When Sn₃SiO₈ in C2/m is calculated with PET-OMAD-S (machine-learned potential), the unit cell volume is 263.2 Å³ and the number of formula units Z is 2.
When MgW₄O₁₂ in P1 is calculated with r2SCAN+U, the unit cell volume (17 atoms) is 207.1 Å³.
We ran DFT-PBE on ZrZnP in P-62m and found that its unit cell volume is 145.7 Å³, its number of formula units Z is 3 and its volume per atom is 16.19 Å³.
When Pb₂SnTiO₆ in P4mm is calculated with SevenNet-0 (machine-learned potential), the unit cell volume (10 atoms) is 149.2 Å³.